Simulation summary

When lutetium orthoaluminate perovskite is calculated with DFT-r2SCAN, the density is 8.37 g/cm³, the energy above competing phases is 8 meV/atom and the cohesive energy is 6.90 eV/atom. In experiments on it, the density is 8.4 g/cm³ (298 K, Ce-activated). When BaScSi (No. 129) is calculated with r2SCAN+rVV10, the density is 4.03 g/cm³, the energy above competing phases is 47 meV/atom, the cohesive energy is 4.34 eV/atom and the states at Fermi level is 0.44 per eV per atom. We ran DFT-r2SCAN on Ir$_4$NaSb$_{12}$ (No. 204) and found that its density is 9.07 g/cm³, its energy above competing phases is 20 meV/atom, its cohesive energy is 3.91 eV/atom and its states at Fermi level is 0.29 per eV per atom. When amorphous ZnO–MgO–In$_2$O$_3$–Ga$_2$O$_3$ (53.9 mol% ZnO, 33.7 mol% MgO, 6.7 mol% In$_2$O$_3$, 5.6 mol% Ga$_2$O$_3$) is calculated with r2SCAN+rVV10 (remark: a learned potential made the glass), the density is 4.99 g/cm³. When amorphous In$_2$O$_3$-Ga$_2$O$_3$-ZnO (molar ratio 62.8:14.2:23) is calculated with r2SCAN+rVV10 (remark: a learned potential made the glass), the density is 6.65 g/cm³. When Ca$_2$O$_{12}$Si$_3$ThZn$_2$ (No. 142) is calculated with DFT-r2SCAN, the density is 5.23 g/cm³, the energy above competing phases is 47 meV/atom and the cohesive energy is 6.07 eV/atom. We ran DFT-r2SCAN on cadmium phosphite (No. 148) and found that its density is 4.29 g/cm³, its energy above competing phases is -1 meV/atom and its cohesive energy is 4.23 eV/atom. When Ag2InAlSe4 (I-4) is calculated with r2SCAN+rVV10, the density is 5.40 g/cm³, the energy above competing phases is 1 meV/atom and the cohesive energy is 3.55 eV/atom. When Rh$_2$S$_6$SiZn (No. 12) is calculated with r2SCAN+rVV10, the density is 4.63 g/cm³, the energy above competing phases is 4 meV/atom and the cohesive energy is 4.40 eV/atom. When BiInO$_2$ (No. 74) is calculated with r2SCAN+rVV10, the density is 8.03 g/cm³, the energy above competing phases is 327 meV/atom, the cohesive energy is 3.87 eV/atom and the states at Fermi level is 0.11 per eV per atom. When Ge$_3$Mg$_2$O$_8$ (No. 186) is calculated with r2SCAN+rVV10, the density is 4.95 g/cm³, the energy above competing phases is 55 meV/atom and the cohesive energy is 5.21 eV/atom. When La3YS6 (R-3) is calculated with r2SCAN+rVV10, the density is 4.03 g/cm³, the energy above competing phases is 64 meV/atom and the cohesive energy is 6.00 eV/atom.